Calculated properties

We ran r2SCAN meta-GGA on LiNiGa2 intermetallic (Fm-3m) and found that its magnetic moment per atom is 0.00 μ_B/atom.
We ran HSE06 hybrid DFT on titanium vanadium carbide (Ti3V3C4) (P3m1) and found that its magnetic moment per atom is 0.14 μ_B/atom.
We ran r2SCAN+rVV10 on Ru2P2Se (Pbcn) and found that its magnetic moment per atom is 0.00 μ_B/atom.
When Co2NbSn (Fm-3m) is measured, the saturation moment per atom is 0.13 μB (L2_1). We ran r2SCAN meta-GGA on cubic Co2NbSn and found that its magnetic moment per atom is 0.75 μ_B/atom.
We ran r2SCAN meta-GGA on hafnium nickel germanide (Hf6NiGe2) (P-62m) and found that its magnetic moment per atom is 0.00 μ_B/atom.
We ran HSE06 hybrid DFT on V2CAs MAX phase and found that its magnetic moment per atom is 0.00 μ_B/atom.
When Ni2PtCo intermetallic (P4/mmm) is calculated with r2SCAN meta-GGA, the magnetic moment per atom is 1.02 μ_B/atom.
When barium lutetium iridium oxide (Ba3Lu2IrO9) (P-3m1) is calculated with r2SCAN meta-GGA, the magnetic moment per atom is 0.00 μ_B/atom.
When titanium cobalt sulfide (Ti4CoS8) (C2/m) is calculated with HSE06 hybrid DFT, the magnetic moment per atom is 0.10 μ_B/atom.
When MoNi3Ag4 intermetallic (R3m) is calculated with N12, the magnetic moment per atom is 0.08 μ_B/atom.
We ran rev-vdW-DF2 on Mo2N (R-3m) and found that its magnetic moment per atom is 0.00 μ_B/atom.
We ran r2SCAN meta-GGA on lithium manganese antimonide (LiMnSb) (P4/nmm) and found that its magnetic moment per atom is 0.00 μ_B/atom.
We ran r2SCAN+U on strontium neptunium titanium oxide (SrNpTiO6) (P-31c) and found that its magnetic moment per atom is 0.11 μ_B/atom.
We ran DFT (PBEsol) on NbMoCo10 intermetallic (P312) (external pressure of 1.5 GPa) and found that its magnetic moment per atom is 0.76 μ_B/atom.
When potassium cobalt oxide (K4Co7O16) (P21) is calculated with DFT (PBEsol) (remark: doubtful: two programs disagree under PBEsol), the magnetic moment per atom is 0.41 μ_B/atom.
We ran r2SCAN+rVV10 on CaAgBi intermetallic (P63mc) and found that its magnetic moment per atom is 0.00 μ_B/atom.